Simulation summary

compound & symmetry & functional & result \\
\hline
β-quartz silica & - & DFT (PBE) & unit cell volume 125.5 Å³; number of formula units Z 3 \\
tetragonal CdPd$_{2}$Pt$_{5}$ & No. 139 & SOGGA11 & unit cell volume 249.9 Å³; number of formula units Z 2 \\
Li3TaS4 & I-42m & HSE06 hybrid DFT & unit cell volume 348.2 Å³; number of atoms in the cell 16; volume per atom 21.76 Å³ \\
tetragonal ordered ZnS$_{0.5}$Se$_{0.5}$ & No. 115 & Stillinger-Weber (force field) & unit cell volume 85.90 Å³; number of atoms in the cell 4 \\
orthorhombic La$_{4}$Mn$_{3}$NiSi$_{4}$ & No. 25 & DFT (PBEsol) & unit cell volume (12 atoms) 233.5 Å³; volume per atom 19.46 Å³ \\
cubic O$_{6}$Sc$_{3}$V & No. 206 & r2SCAN+U+rVV10 & unit cell volume 916.0 Å³; number of formula units Z 8; volume per atom 11.45 Å³ \\
trigonal Cd$_{2}$MgSe$_{6}$Zn$_{3}$ & No. 157 & PET-OMat-S+D3(BJ) (machine-learned potential) & unit cell volume (12 atoms) 301.5 Å³ \\
hexagonal BeSiZr & No. 194 & DFT-LDA & unit cell volume 83.98 Å³; number of formula units Z 2 \\
orthorhombic ordered Hf$_{0.5}$Ti$_{0.5}$O$_{2}$ & No. 18 & r2SCAN meta-GGA & unit cell volume (12 atoms) 134.3 Å³ \\
K2NbBr4Cl2 & C2/m & r2SCAN+rVV10 & unit cell volume (Z = 2) 528.1 Å³; volume per atom 29.34 Å³ \\
tetragonal HfO$_{4}$Sn & No. 115 & MACE-MPA-0 (machine-learned potential) & unit cell volume 69.03 Å³; number of formula units Z 1 \\
AgCu2Al3In & Amm2 & DFT (PBEsol) & unit cell volume (28 atoms) 441.1 Å³ \\